Computed values

LiB6C (Amm2) by r²SCAN -> optical dielectric constant 7.10, ionic dielectric constant 1.35, refractive index (RI) 2.66, optical birefringence 0.469, reflectivity below the band gap 0.206, electronic contribution to the polarizability 9.51 Å³ per formula unit
C28H32MnN10O8 (P-1, no. 2) by r²SCAN+rVV10 -> VB1–VB2 splitting in the spin channel of the VBM 0.26 eV, depth of the opposite-spin valence-band top below the VBM 1.80 eV
Ba3P4 (Fdd2, no. 43), evaluated at temperature T = 300 K by r²SCAN+rVV10 -> frequency at 50% cumulative lattice thermal conductivity for 100 nm grains 38 cm⁻¹, frequency at 90% cumulative lattice thermal conductivity for 100 nm grains 91 cm⁻¹
Cu5AuZnGa2 (Cmc21) by r²SCAN -> DOS(EF) (with SOC) 0.28 per eV per atom
Al2CS (P-4m2, no. 115), sheared by +2.25% between the [001] and [110] axes by v2-sregTM -> theoretical VBM–CBM gap 0.55 eV
In2O3(100) [Ia-3]/ZnAl2S4(100) [Fd-3m] by r²SCAN+rVV10 -> shortest distance across the interface 1.80 Å
SrMgAsF (P4/nmm, no. 129) by HSE06 -> heat of formation -2.19 eV per atom
CaPt2Ga2 (I4/mmm) by r²SCAN -> ħω_p 4.67 eV, square root of the mean-square Fermi velocity 6.79 ×10⁵ m/s, ρ·λ 16.2 ×10⁻¹⁶ Ω m², minimum plasma frequency 4.17 eV, ħω_p (max) 5.53 eV, ρ × λ (best axis) 13.0 ×10⁻¹⁶ Ω m²
Li4Tl3Pb (I4/mmm) by r²SCAN -> DOS(EF) (with SOC) 0.22 per eV per atom
Mg2C3 (Pnnm, no. 58), evaluated at temperature T = 600 K by r²SCAN -> force from third-order IFCs as % of that from second-order IFCs at classical thermal displacements 21, Γ_4ph as a percentage of Γ_total for heat-carrying phonons 13, coherences' conductivity κC as a percentage of total lattice thermal conductivity 3
ScCoNiP2 (I-4m2, no. 119) by r²SCAN -> net magnetization 0.00 μB/atom
CaPtSn (Pnma, no. 62), (101) facet, terminated by Ca over Pt, Ca and Sn by r²SCAN -> electron work function 3.10 eV
TbH3 (P-3c1) by HSE06 -> intrinsic a-axis thermopower at 300 K 33 μV/K, intrinsic a-axis thermopower at 600 K 19 μV/K, intrinsic a-axis thermopower at 900 K 15 μV/K, Sc (undoped, 300 K) 113 μV/K, Sc (undoped, 600 K) 72 μV/K, Sc (undoped, 900 K) 57 μV/K
NiRu4Ir5 (P4/mmm) by r²SCAN -> bare intraband plasma frequency ħω_p 7.48 eV, smallest principal Drude plasma energy ħω_p 5.72 eV, quasi-static Q_LSPR (−ε1/ε2) at 633 nm 0.53, solar-weighted absorptance of an optically thick sample 21 %, T_vis of a 10 nm film 9 %, hyperbolic window width 0.00 eV
SmCuO3 (Pnma, no. 62) by r²SCAN+U -> bulk modulus B0 131 GPa
Sr2ZnAsP (P21/m, no. 11) by r²SCAN+rVV10 -> hole effective mass along b 0.11 mₑ, hole effective mass mh* at 8° from [001] 0.76 mₑ, mh* (8° from a*) 1.6 mₑ